First-principles data

Within r2SCAN with spin–orbit coupling, Sr2V(BO3)2 (R-3m) is found to have a V orbital magnetic moment (spin quantization axis along a) of -0.026 μB.

KMnTe2 (I-4m2, No. 119) was studied in r2SCAN with spin–orbit coupling, where its Mn orbital magnetic moment (spin quantization axis along a) equals 0.044 μB.

Within r2SCAN with spin–orbit coupling, Zr4FeGa (P4/mcc, No. 124) is found to have an orbital moment per Zr atom (M ∥ c) of -0.003 μB and an orbital moment per Fe atom (M ∥ c) of 0.035 μB.

YFeIr (Imma, No. 74) was studied in r2SCAN with spin–orbit coupling, where its Fe orbital magnetic moment (spin quantization axis along a) equals 0.092 μB, its Fe orbital magnetic moment (spin quantization axis along b) equals 0.087 μB and its Ir orbital magnetic moment (spin quantization axis along b) equals 0.058 μB.

TaV2AuN (P4/mmm, No. 123) was studied in r2SCAN with spin–orbit coupling, where its orbital moment per V atom (M ∥ c) equals -0.039 μB.

Within r2SCAN with spin–orbit coupling, TaCoRuIr (Pmmm, No. 47) is found to have a Co orbital magnetic moment (spin quantization axis along b) of 0.058 μB, a Ru orbital magnetic moment (spin quantization axis along b) of -0.010 μB and a Co orbital magnetic moment (spin quantization axis along a) of 0.063 μB.

Within r2SCAN with spin–orbit coupling, NbFe4Pd (F-43m, No. 216) is found to have a Nb orbital magnetic moment (spin quantization axis along a) of -0.032 μB, a Fe orbital magnetic moment (spin quantization axis along a) of 0.046 μB and a Pd orbital magnetic moment (spin quantization axis along a) of 0.037 μB.

Mo2Cr3C2 (C2/m, No. 12) was studied in r2SCAN with spin–orbit coupling, where its Mo orbital magnetic moment (spin quantization axis along b) equals -0.002 μB.